Computed values

At the r2SCAN+U+rVV10 level, Cr2Ru2O11 (Pmmn) shows a conventional cell volume of 387.9 Å³, a number of formula units Z of 2 and a volume per atom of 12.93 Å³.

According to PET-OMAD-S (machine-learned potential), Cd6SSe5 (Cm) has a unit cell volume (24 atoms) of 661.5 Å³ and a volume per atom of 27.56 Å³.

At the HSE06 level, LiBO2 (P41212) shows a volume of the conventional unit cell of 115.5 Å³ and a number of formula units Z of 4.

At the SevenNet-0 (machine-learned potential) level, Sb2POBr (P4/nmm) shows a volume of the conventional unit cell (10 atoms) of 239.8 Å³.

According to r2SCANh, MgZnS2 (Pna21) has a volume of the conventional unit cell of 337.9 Å³, a number of formula units Z of 4 and a volume per atom of 21.12 Å³.

At the MACE-MPA-0 (machine-learned potential) level, CeLaRu4 (F-43m) shows a cell volume V (Z = 4) of 442.3 Å³.

At the PBEsol level, MgSO (R3m) shows a volume of the unit cell (hexagonal axes, Z = 3) of 129.3 Å³.

At the PBE+rVV10L level, B2 LaHg shows a unit cell volume (Z = 1) of 58.72 Å³.

At the r²SCAN level, LaPtCu4 (F-43m) shows a unit-cell volume of 367.2 Å³ and a number of formula units Z of 4.

According to r²SCAN, ScFeGe (P-62m) has a cell volume (Z = 3) of 147.2 Å³.

At the PET-OMat-S (machine-learned potential) level, Zr7NbNi (Fmm2) (remark: doubtful: it relaxed to a cell whose proportions differ from the given one's by over 8%) shows a unit cell volume (36 atoms) of 748.7 Å³.

At the PBEsol level, Au2CdSnS4 (I-42m) shows a unit cell volume of 377.1 Å³ and a number of atoms in the cell of 16.